DFT results

- KPrSnTeSe2 in P3m1, (01-13) surface: r2SCAN+rVV10 surface energy 0.43 J/m2
- NbCo6Al5 in Cmmm, (010) surface, t_film = 12.2 Å: vdW-DF2 (remark: doubtful: it includes the strain energy of another functional's geometry) surface energy 1.43 J/m2
- MnPd2 in Pnma, (001) surface, top layer Pd, then Mn: r2SCAN meta-GGA surface energy 1.75 J/m2
- BiRhSe in P2_13, (100) surface: r2SCAN meta-GGA surface energy 0.83 J/m2
- SrCa2V2O8 in R-3, (0001) surface, ending in Ca over 3 O: r2SCAN meta-GGA surface energy 0.79 J/m2
- ZnIn2SnP4 in I-42m, (102) surface: r2SCAN+rVV10 surface energy 0.91 J/m2
- Mg2TiO3 in R-3m, (01-18) surface: r2SCAN meta-GGA surface energy 1.34 J/m2
- Ca2BiVO6 in Cmc2_1, (221) surface: r2SCAN meta-GGA surface energy 0.75 J/m2
- Ta3W2Mo in P3m1, (11-20) surface, t_film = 4.6 Å: DFT (PBEsol) surface energy 3.04 J/m2
- SnSi8C in R3m, (11-20) surface, t_film = 3.8 Å: HSE06 hybrid DFT (remark: doubtful: it includes the strain energy of another functional's geometry) surface energy 0.71 J/m2
- ZrRhCu in Cmcm, (130) surface: r2SCAN meta-GGA surface energy 1.68 J/m2
- Er4MgMn in F-43m, (110) surface: r2SCAN meta-GGA surface energy 1.07 J/m2
- Pd9ZnSb2 in P4/mmm, (112) surface: r2SCAN meta-GGA surface energy 1.31 J/m2
- Co2NiGa4 in I4/mmm, (211) surface: r2SCAN meta-GGA surface energy 1.45 J/m2
- Ruddlesden–Popper Sr4Ru3O10 in Cmce, (110) surface, top layer O (out of RuO), then SrO2, Ru (out of RuO) and SrO2: r2SCAN meta-GGA surface energy 1.38 J/m2
- Ni6GaAl5 in Cmmm, (010) surface, t_film = 18.3 Å: HSE06 hybrid DFT (remark: doubtful: it includes the strain energy of another functional's geometry) surface energy 1.75 J/m2